Task: estimate the PET-OMat-S (machine-learned potential) result for Pt₃Ir₂Co₅ [P3m1].
Answer: unit cell volume (10 atoms) 133.6 Å³ and volume per atom 13.36 Å³

Q: What does PET-OMat-S (machine-learned potential) give for MnNi3 [P4/mmm]?
A: The unit-cell volume is 45.81 Å³, the number of atoms in the cell is 4 and the volume per atom is 11.45 Å³.

Q: What does DFT-r2SCAN give for HgGaO₂ [C2/m]?
A: The volume of the conventional unit cell is 217.0 Å³, the number of formula units Z is 4 and the volume per atom is 13.56 Å³.

Task: estimate the DFT-r2SCAN result for FeRh₄Ga₅ [P4/mmm].
Answer: unit cell volume 133.9 Å³, number of atoms in the cell 10 and volume per atom 13.39 Å³

Q: What does DFT-r2SCAN give for YIn₂AlN₄ [Pm]?
A: The unit-cell volume (8 atoms) is 117.6 Å³.

Task: estimate the MACE-MPA-0+D3(BJ) (machine-learned potential) result for SnGeO₄ [I4₁md].
Answer: unit cell volume 263.5 Å³, number of formula units Z 4 and volume per atom 10.98 Å³

Task: estimate the OFR2 result for IrGe [Pnma].
Answer: unit-cell volume 124.2 Å³ and number of atoms in the cell 8

Q: What does r2SCAN+rVV10 give for Sc₅HfC₄ [C2/m]?
A: The cell volume V (Z = 2) is 308.6 Å³.